compound & symmetry & theory & result \\
\hline
Cu3Ti2Zr3 & Immm & r2SCAN meta-GGA & C11 161 GPa; C12 104 GPa; C13 86.3 GPa; C22 188 GPa; C23 80.7 GPa; C33 179 GPa \\
Sn2Cu2HfY & P-3m1 & r2SCAN meta-GGA & C11 194 GPa; C12 64.4 GPa; C13 61.4 GPa; C33 115 GPa; C44 63.5 GPa; C14 18.3 GPa \\
BiPtMg3 & P21/m & r2SCAN meta-GGA & C44 25.4 GPa; C55 16.0 GPa; C66 10.0 GPa; C15 -3.9 GPa; C25 0.2 GPa; C35 1.6 GPa \\
CaBaP4O12 & P21/c & r2SCAN meta-GGA & C46 9.3 GPa \\
TiMgCu2S4 & I-42m & r2SCAN meta-GGA & C11 99.7 GPa; C12 71.9 GPa; C13 66.3 GPa; C33 93.8 GPa; C44 26.0 GPa; C66 33.2 GPa \\
HfAg5 & C2/m & r2SCAN meta-GGA & C44 60.2 GPa; C55 30.1 GPa; C66 68.1 GPa; C15 0.5 GPa; C25 -6.5 GPa; C35 7.4 GPa \\
Al5Pd3Y2 & Ibam & r2SCAN meta-GGA & C44 39.7 GPa; C55 38.2 GPa; C66 52.5 GPa \\
KLi3FeC6O12 & C2/c & r2SCAN+U & C11 49.4 GPa; C12 30.3 GPa; C13 32.7 GPa; C22 53.9 GPa; C23 32.9 GPa; C33 48.1 GPa \\
Li2CeN2 & P-3m1 & r2SCAN meta-GGA & C11 240 GPa; C12 78.7 GPa; C13 64.1 GPa; C33 182 GPa; C44 64.6 GPa; C14 -26.1 GPa \\
Al2GaRh5 & Pbam & r2SCAN meta-GGA & C11 365 GPa; C12 135 GPa; C13 155 GPa; C22 369 GPa; C23 163 GPa; C33 359 GPa \\
MoGd2O6 & I41/acd & r2SCAN meta-GGA & C11 198 GPa; C12 64.4 GPa; C13 80.1 GPa; C33 240 GPa; C44 38.0 GPa; C66 42.4 GPa \\
AlGa2Ca & Pnma & r2SCAN meta-GGA & C44 27.8 GPa; C55 49.9 GPa; C66 43.4 GPa \\
perovskite CoHoO3 & - & r2SCAN+U & C44 99.6 GPa; C55 143 GPa; C66 135 GPa \\
C6H6N4O3Pb & P-1 & r2SCAN+rVV10 & C24 6.4 GPa; C25 -1.2 GPa; C26 12.9 GPa; C34 2.5 GPa; C35 -1.3 GPa; C36 1.0 GPa \\
AgAsSe2 & R-3m & r2SCAN meta-GGA & C11 120 GPa; C12 46.0 GPa; C13 54.8 GPa; C33 92.3 GPa; C44 22.8 GPa; C14 10.3 GPa \\
NiY4Se2S & P2/m & r2SCAN meta-GGA & C11 127 GPa; C12 45.0 GPa; C13 47.9 GPa; C22 136 GPa; C23 51.4 GPa; C33 128 GPa \\
ZnNi2Mg3La2 & Cm & r2SCAN meta-GGA & C46 -2.8 GPa \\
Cu2NbV3(PO4)6 & P1 & r2SCAN+U & C44 41.6 GPa; C55 51.7 GPa; C66 54.3 GPa; C14 9.6 GPa; C15 12.2 GPa; C16 3.7 GPa \\
Sr3Ni4Ga4 & I-43m & r2SCAN meta-GGA & C11 131 GPa; C12 47.3 GPa; C44 38.1 GPa \\
PdCo2Ta2 & P4/mbm & r2SCAN meta-GGA & C11 354 GPa; C12 151 GPa; C13 158 GPa; C33 365 GPa; C44 111 GPa; C66 123 GPa \\
NiCaGeSi & Cmcm & r2SCAN meta-GGA & C44 68.6 GPa; C55 42.9 GPa; C66 46.4 GPa \\
CuZnAuO4 & Imma & r2SCAN meta-GGA & C44 20.8 GPa; C55 7.3 GPa; C66 22.0 GPa \\
Ag2KCs3Sb2 & Pm & r2SCAN+rVV10 & C46 3.5 GPa \\
Pb2MnV2O8(OH) & P21/m & r2SCAN+U & C44 30.9 GPa; C55 28.2 GPa; C66 35.3 GPa; C15 -16.7 GPa; C25 -4.9 GPa; C35 -0.5 GPa \\